DFT results

When a N_Mo center in Mg3MoN4 (Pmn21) (in equilibrium with the phases into which the crystal would decompose) is calculated with r²SCAN with HSE06 band edges, the defect formation energy E^f for a mid-gap Fermi level is 7.92 eV. When F on Te's site in Zn4TeSe3 (P-43m) (in the growth that favours it most) is calculated with r²SCAN+rVV10 with HSE06 band edges, the defect formation energy E^f for a mid-gap Fermi level is 1.29 eV.